{"formula": "CaLaO4", "sg": "Cm, #8", "xc": "MACE-MPA-0 (machine-learned potential)", "volume of the conventional unit cell (Z = 2) [Å³]": 187.8, "volume per atom [Å³]": 15.65}
{"formula": "Ag3Al4", "sg": "R-3m", "xc": "PBEsol", "volume of the conventional unit cell (hexagonal axes, Z = 3) [Å³]": 342.3}
{"formula": "MnNi4Al3", "sg": "R-3m, #166", "xc": "r2SCAN", "volume of the conventional unit cell (hexagonal axes) [Å³]": 283.9, "number of formula units Z": 3}
{"formula": "AgCu3In", "sg": "P-1", "xc": "PBEsol", "volume of the conventional unit cell [Å³]": 145.0, "number of formula units Z": 2}